DFT results

## VAl (space group Cmmm, #65)
PBEsol+DMFT results
γel: 4.022 mJ/(mol K²)

## Sr2CuO3 (space group Immm)
PBEsol+DMFT results
γel: 2.748 mJ/(mol K²)

## Ru2Co2NiAl5 (space group Amm2)
PBEsol+DMFT results
γel: 9.87 mJ/(mol K²)

## TiZrSe2Te2 (space group C2/m)
PBEsol+DMFT results
γel: 3.660 mJ/(mol K²)